* CoMn4S8 (C2/m): DFT (PBEsol) net spin moment 0.00 μB per atom
* rutile ZnF2 (P4_2/mnm): r2SCAN meta-GGA net spin moment 0.00 μB per atom
* wurtzite-derived Mg2SbN3: HSE06 hybrid DFT net spin moment 0.00 μB per atom
* Ir2AlGe2 (P-3m1): r2SCAN meta-GGA net spin moment 0.00 μB per atom
* ordered RbTa0.5Nb0.5O3 (Pmm2): r2SCAN meta-GGA net spin moment 0.00 μB per atom
* Be(BF4)F (Cc): r²SCAN+rVV10 net spin moment 0.00 μB per atom
* CrI2 (C2/m): r²SCAN+rVV10 net spin moment 0.00 μB per atom
* Ta4WGe3B (P-31m): DFT (PBE) net spin moment 0.00 μB per atom
* SnBr2 (Pbcn): r²SCAN+rVV10 net spin moment 0.00 μB per atom
* K2TlLa3Se6 (C2/m): r²SCAN+rVV10 net spin moment 0.00 μB per atom
* CaBe2P2 (P-3m1): r²SCAN+rVV10 net spin moment 0.00 μB per atom
* Fe4CuP (P-3m1): r2SCAN meta-GGA net spin moment 1.69 μB per atom
* Ba2CoTcO6 (Fm-3m): r²SCAN+U net spin moment 0.00 μB per atom
* MgMnPt2 (I4/mmm): r2SCAN meta-GGA net spin moment 0.00 μB per atom
* RbHTe (P-3m1): r2SCAN meta-GGA net spin moment 0.00 μB per atom
* Li2CuAs (P6_3/mmc): r2SCAN meta-GGA net spin moment 0.00 μB per atom